{"formula": "a-W–Zr–N (56 at.% W, 5 at.% Zr and 39 at.% N)", "xc": "r2SCAN", "remark": "a learned potential made the glass; this method failed its lab check", "total thermal conductivity at 300 K [W/m-K]": 3.26, "thermal conductivity (electronic, 300 K) [W/m-K]": 2.74, "κ_ph at 300 K [W/m-K]": 0.52}